DFT results

[r²SCAN] Zr8C7 (Fm-3m): unit cell volume = 835.8 Å³, number of formula units Z = 4
[r2SCAN+rVV10] Tl₂MgS₂ (Ibam, No. 72): unit cell volume = 533.6 Å³, number of formula units Z = 4